Calculated properties

tetragonal InTlHf₂Sc₄ (space group P4/mmm, No. 123), 2 + 2 superlattice by DFT (PBEsol) -> D(E) averaged from about 0.4 eV below to about 0.4 eV above EF 0.998 states/eV per atom
tetragonal MnWTi (space group I4mm, No. 107) by hybrid DFT (HSE06) -> D(E) averaged from about 0.4 eV below to about 0.4 eV above EF 0.305 states/eV per atom
hexagonal Bi₃Ga₃Sc₁₀ (space group P6̄2m, No. 189), Oᵢ× defect, 32-atom cell by hybrid DFT (HSE06) -> D(E) averaged from about 0.4 eV below to about 0.4 eV above EF 0.472 states/eV per atom
tetragonal Al₃Cu₂Pt₃ (space group P4mm, No. 99), Hᵢ× defect, 32-atom cell by hybrid DFT (HSE06) -> D(E) averaged from about 0.4 eV below to about 0.4 eV above EF 0.278 states/eV per atom
Cs2NbClI5 (space group I4mm), Te substituting for Cl, 1 in 4 by DFT (r2SCAN) -> D(E) averaged from about 0.4 eV below to about 0.4 eV above EF 0.675 states/eV per atom
tetragonal Re₄W₂Ta (space group I4mm, No. 107) by DFT (r2SCAN) -> D(E) averaged from about 0.4 eV below to about 0.4 eV above EF 0.723 states/eV per atom
tetragonal Ca₃Sr₂Ba (space group P4/mmm, No. 123), Va_{Ba}× defect, 24-atom cell by HSEsol -> D(E) averaged from about 0.4 eV below to about 0.4 eV above EF 1.178 states/eV per atom
monoclinic Sn₂Au₅Cu₅ (space group P2, No. 3), at 2.5 GPa by HSEsol -> D(E) averaged from about 0.4 eV below to about 0.4 eV above EF 0.226 states/eV per atom
trigonal RuMo₂NbN₄ (space group P3m1, No. 156), Va_{Ru}× defect, 32-atom cell by DFT (r2SCAN) -> D(E) averaged from about 0.4 eV below to about 0.4 eV above EF 0.382 states/eV per atom
orthorhombic Ga₂Ti₃Hf (space group Pmc2₁, No. 26), Ti_{Ga}× defect (next to 1 Hf and 8 Ti), 24-atom cell by DFT-LDA -> D(E) averaged from about 0.4 eV below to about 0.4 eV above EF 1.246 states/eV per atom
BaPt2Sb2 (space group C2/m), neutral Pt vacancy (next to 1 Pt and 4 Sb), 40-atom cell by HSE03 -> D(E) averaged from about 0.4 eV below to about 0.4 eV above EF 0.431 states/eV per atom
tetragonal Zr₂HfSc (space group P4/mmm, No. 123), Y_{Hf} defect, 1 in 8 by DFT (r2SCAN) -> D(E) averaged from about 0.4 eV below to about 0.4 eV above EF 1.339 states/eV per atom
trigonal Al₂Ag₆Ni₃Ir (space group P3m1, No. 156) by AM05 -> D(E) averaged from about 0.4 eV below to about 0.4 eV above EF 0.630 states/eV per atom
tetragonal Cu₄LaAsP₂ (space group P4/nmm, No. 129), Va_{La}× defect, 32-atom cell by DFT (r2SCAN) -> D(E) averaged from about 0.4 eV below to about 0.4 eV above EF 0.277 states/eV per atom
orthorhombic WGe₅C₆ (space group C222, No. 21) by DFT (PBEsol) -> D(E) averaged from about 0.4 eV below to about 0.4 eV above EF 0.321 states/eV per atom
BiIn2Sb3Te9 (space group P1), neutral Sb-on-In antisite (site 1 of 2), 30-atom cell by SG4 -> D(E) averaged from about 0.4 eV below to about 0.4 eV above EF 0.277 states/eV per atom
WVO4 (space group I41md), +3% uniaxial strain along [100], other dimensions held by DFT (r2SCAN) -> D(E) averaged from about 0.4 eV below to about 0.4 eV above EF 0.367 states/eV per atom, energy relative to the unstrained structure 14.59 meV per atom, applied uniaxial stress (σ > 0 for tension) 14.92 GPa
hexagonal V₅BGe₃ (space group P6₃/mcm, No. 193), Pb_{Ge} defect, 16.7% Pb by r2SCAN+SOC -> D(E) averaged from about 0.4 eV below to about 0.4 eV above EF 0.731 states/eV per atom
trigonal Co₄NbTa (space group P3̄m1, No. 164), P-3m1 order with 38% unlike pairs by DFT (r2SCAN) -> D(E) averaged from about 0.4 eV below to about 0.4 eV above EF 1.204 states/eV per atom, spin polarization ratio near the Fermi energy -16.23 %, largest local magnetic moment (spin contribution) 1.771 Bohr magnetons, total-energy difference E − E(ordered P63mc) 0.265 meV per atom
tetragonal Pd₄YMg₃ (space group P4/mmm, No. 123) by DFT (PBEsol) -> D(E) averaged from about 0.4 eV below to about 0.4 eV above EF 0.389 states/eV per atom
Mg2Sn3PbAs4 (space group Pm) by optB88-vdW -> D(E) averaged from about 0.4 eV below to about 0.4 eV above EF 0.260 states/eV per atom
trigonal Bi₂ScBa₃O₉ (space group P3̄m1, No. 164), In_{Bi} defect, 1 in 4 by DFT (r2SCAN) (remark: doubtful: the average over energy may be far from the value at the Fermi level itself, and can even change the other way) -> D(E) averaged from about 0.4 eV below to about 0.4 eV above EF 0.140 states/eV per atom
orthorhombic Au₂CaSi₂ (space group Fmmm, No. 69) by mBEEF -> D(E) averaged from about 0.4 eV below to about 0.4 eV above EF 0.267 states/eV per atom
trigonal MoZrSe₃Te (space group P3m1, No. 156), P_{Se} defect (site 3 of 3), 1 in 12 by hybrid DFT (HSE06) -> D(E) averaged from about 0.4 eV below to about 0.4 eV above EF 0.229 states/eV per atom
full-Heusler GaMnCo₂, Ti_{Ga} defect, 1 in 8 by N12 -> D(E) averaged from about 0.4 eV below to about 0.4 eV above EF 0.611 states/eV per atom, spin polarization ratio near the Fermi energy 63.06 %, net spin magnetisation per cell 33.06 Bohr magnetons, largest local magnetic moment (spin contribution) 2.726 Bohr magnetons
trigonal Al₈LaMg₃ (space group P3, No. 143), Va_{Al}× defect (site 1 of 4), 36-atom cell by HISS -> D(E) averaged from about 0.4 eV below to about 0.4 eV above EF 0.365 states/eV per atom
ScRh2NiC (space group P4/mmm) by DFT (PBEsol) -> D(E) averaged from about 0.4 eV below to about 0.4 eV above EF 0.612 states/eV per atom
orthorhombic BaSi (space group Pnma, No. 62) by PBEsol+D3 -> D(E) averaged from about 0.4 eV below to about 0.4 eV above EF 0.482 states/eV per atom
tetragonal Zn₂AuRh₃ (space group P4/mmm, No. 123) by r2SCAN+SOC -> D(E) averaged from about 0.4 eV below to about 0.4 eV above EF 1.008 states/eV per atom
Pd4Ag (space group C2/m) by hybrid DFT (HSE06) -> D(E) averaged from about 0.4 eV below to about 0.4 eV above EF 0.982 states/eV per atom
orthorhombic In₃Ag₁₃ (space group Amm2, No. 38), +2% uniaxial strain along [100], other dimensions held by BEEF-vdW -> D(E) averaged from about 0.4 eV below to about 0.4 eV above EF 0.315 states/eV per atom, energy relative to the unstrained structure 1.989 meV per atom, applied uniaxial stress (σ > 0 for tension) 1.523 GPa
tetragonal Ir₂NpSi₂ (space group P4/nmm, No. 129) by PBEsol+SOC (remark: not the ground state) -> D(E) averaged from about 0.4 eV below to about 0.4 eV above EF 1.380 states/eV per atom, largest local magnetic moment (spin contribution) 2.861 Bohr magnetons, largest single-atom μ_orb (magnitude) 3.197 Bohr magnetons